Simulation summary

- CuMgAuO4 (Imma): r2SCAN volume of the conventional unit cell (28 atoms) 373.2 Å³
- Zn6As2Se3 (I-4m2, No. 119): r2SCAN+rVV10 conventional cell volume (22 atoms) 466.0 Å³, volume per atom 21.18 Å³
- Ni3Si4 (R-3m, No. 166): MACE-MPA-0 (machine-learned potential) unit cell volume (hexagonal axes) 276.4 Å³, number of atoms in the cell 21
- NaCaLaH6 (P3, No. 143): HSE06 unit cell volume (9 atoms) 114.2 Å³, volume per atom 12.69 Å³
- KAlTiO4 (Pna21, No. 33): r2SCAN unit-cell volume 446.9 Å³, number of atoms in the cell 28, volume per atom 15.96 Å³
- TaMo2 (I4/mmm, No. 139): EAM (force field) cell volume V 97.77 Å³, number of formula units Z 2
- AgGaSi3H2Br2Cl (C2/m, No. 12): r2SCAN unit cell volume 865.6 Å³, number of formula units Z 4
- MoGeSi (Cmmm, No. 65): PET-MAD-S 1.6 (machine-learned potential) cell volume V 169.6 Å³, number of formula units Z 4
- Au3Cu2In (P-6m2): LDA cell volume (6 atoms) 93.96 Å³
- AgLi7O4 (R-3m, No. 166): PBE unit cell volume (hexagonal axes, Z = 3) 462.0 Å³
- C2HAgN4O2 (P21/c): r2SCAN+rVV10 unit-cell volume (40 atoms) 434.8 Å³
- LiCo2Si (Fm-3m, No. 225): PBEsol unit cell volume 157.8 Å³, number of atoms in the cell 16
- Ti4C3 (R-3m, No. 166): r2SCAN cell volume V (hexagonal axes) 242.1 Å³, number of formula units Z 3
- MnFe2Co3 (P4/mmm, No. 123): PBEsol unit cell volume (6 atoms) 66.73 Å³
- AlAg (R-3m, No. 166): r2SCAN cell volume V (hexagonal axes) 98.54 Å³, number of formula units Z 3
- CdZn5Te6 (R3m, No. 160): PBEsol unit cell volume (hexagonal axes, 36 atoms) 1040 Å³, volume per atom 28.90 Å³